{"formula": "Ta-La-O glass (cation ratio Ta:La = 62:38)", "xc": "r2SCAN+rVV10", "remark": "a learned potential made the glass", "harmonic phonon specific heat at 100 K [kJ/(kg K)]": 0.139, "harmonic phonon specific heat at 150 K [kJ/(kg K)]": 0.198, "harmonic phonon specific heat at 200 K [kJ/(kg K)]": 0.242, "harmonic phonon specific heat at 250 K [kJ/(kg K)]": 0.276, "harmonic phonon specific heat at room temperature [kJ/(kg K)]": 0.300, "harmonic phonon specific heat at 400 K [kJ/(kg K)]": 0.332}
{"formula": "amorphous In47Hf27Sn19W7 oxide", "xc": "r2SCAN+rVV10", "remark": "a learned potential made the glass", "harmonic phonon specific heat at 500 K [kJ/(kg K)]": 0.381, "harmonic phonon specific heat at 600 K [kJ/(kg K)]": 0.393}